double perovskite Ba₂MgTeO₆
functional: r2SCAN
conduction-band effective mass: 0.38 m0

orthorhombic SbO₂F (Pnna)
functional: r2SCAN
conduction-band effective mass: 0.48 m0

triclinic C₉H₅F₃MoO₃ (P1), at 4 GPa
functional: r2SCAN+D3(BJ)-ATM
remark: doubtful
conduction-band effective mass: 7.30 m0

K3LiZn2H8 (P-3m1)
functional: r2SCAN
conduction-band effective mass: 0.58 m0

monoclinic C₁₀H₁₆AgF₆N₄P (C2/c)
functional: r2SCAN+rVV10
conduction-band effective mass: 1.10 m0

GaGeTe (R-3m)
functional: r2SCAN+rVV10
conduction-band effective mass: 0.22 m0

orthorhombic BaSr₂CdO₄ (Cmcm)
functional: r2SCAN
conduction-band effective mass: 0.46 m0

orthorhombic ZnAlON (Pca2₁)
functional: r2SCAN
conduction-band effective mass: 0.29 m0

Cs3Bi2UTe6 (C2/m)
functional: r2SCAN+rVV10
conduction-band effective mass: 0.59 m0

rhombohedral BaPd₄O₈ (R-3m)
functional: r2SCAN
conduction-band effective mass: 6.10 m0

cubic BaGd₂O₄ (Fd-3m)
functional: r2SCAN
conduction-band effective mass: 0.49 m0

triclinic GaPSSe₃ (P1)
functional: r2SCAN
conduction-band effective mass: 0.80 m0

K3Zn(NO3)Cl4 (Pnma)
functional: r2SCAN
conduction-band effective mass: 9.30 m0

BaMn(PO4)2 (C2/m)
functional: r2SCAN+U
conduction-band effective mass: 16.00 m0

monoclinic ordered AgInTe₁.₅Se₀.₅ (C2)
functional: r2SCAN+rVV10
conduction-band effective mass: 0.07 m0

triclinic C₁₂H₁₂CoN₁₀O₁₀S₂ (P-1)
functional: r2SCAN+rVV10
conduction-band effective mass: 13.00 m0